Computed values

[r2SCAN] TaNbOs6 [No. 187]: unit cell volume (8 atoms) = 119.1 Å³, volume per atom = 14.89 Å³
[r²SCAN+U] K2CoCr4O14·2H2O [P-1]: unit cell volume (Z = 1) = 361.8 Å³
[MS-B86bl] Ba2SrCaS4 [No. 10]: unit cell volume = 239.2 Å³, number of atoms in the cell = 8, volume per atom = 29.90 Å³
[PBEsol] PtNi3S6 [No. 146]: unit cell volume (hexagonal axes) = 450.8 Å³, number of atoms in the cell = 30
[r2SCAN] LaNi6Si4 [No. 187]: unit cell volume = 142.9 Å³, number of formula units Z = 1, volume per atom = 12.99 Å³
[SevenNet-0 (machine-learned potential)] Ti3C2V [P63/mmc]: unit cell volume (Z = 2) = 152.1 Å³
[r2SCAN] Sc4NS3 [No. 65]: unit cell volume = 257.9 Å³, number of formula units Z = 2
[PBEsol] Nb4ZnC2As [No. 38]: unit cell volume (16 atoms) = 225.9 Å³, volume per atom = 14.12 Å³
[PET-OMAD-S (machine-learned potential)] ZrScBC2 [Cmcm]: unit cell volume (20 atoms) = 230.6 Å³, volume per atom = 11.53 Å³
[WC] TiTa3C2P2 [No. 156]: unit cell volume = 104.4 Å³, number of atoms in the cell = 8
[r2SCAN] TaSi [No. 12]: unit cell volume = 372.7 Å³, number of formula units Z = 12, volume per atom = 15.53 Å³
[r2SCAN] Sc2SnS [No. 166]: unit cell volume (hexagonal axes) = 249.4 Å³, number of formula units Z = 3
[PBEsol] NiPdO2 [No. 98]: unit cell volume (Z = 4) = 174.7 Å³
[revTPSS] K2UO4 [I4/mmm]: unit cell volume = 252.7 Å³, number of formula units Z = 2
[MACE-MPA-0 (machine-learned potential)] LaHfPd2 [P4/mmm]: unit cell volume = 85.81 Å³, number of atoms in the cell = 4
[r2SCAN] LaCoAl5 [P4/mmm]: unit cell volume (Z = 1) = 129.2 Å³
[LDA] CdCl2-type NiCl2: unit cell volume (hexagonal axes) = 156.9 Å³, number of atoms in the cell = 9, volume per atom = 17.43 Å³
[HSE06] BeInAlSe4 [I-4]: unit cell volume = 338.8 Å³, number of atoms in the cell = 14
[PET-OMat-S (machine-learned potential)] Pt2Sn [No. 194]: unit cell volume = 104.9 Å³, number of atoms in the cell = 6
[PBE] antifluorite K2Se: unit cell volume = 459.8 Å³, number of formula units Z = 4
[optPBE-vdW] BaPdSb2 [Cmcm]: unit cell volume (Z = 4) = 468.6 Å³
[r2SCAN] Bi2MgGeO6 [No. 146]: unit cell volume (hexagonal axes) = 362.4 Å³, number of formula units Z = 3, volume per atom = 12.08 Å³
[MACE-MPA-0 (machine-learned potential)] AgTaO3 [No. 167]: unit cell volume (hexagonal axes, 30 atoms) = 375.2 Å³
[PBEsol] CrIr5RhPd [No. 123]: unit cell volume (Z = 1) = 109.6 Å³, volume per atom = 13.70 Å³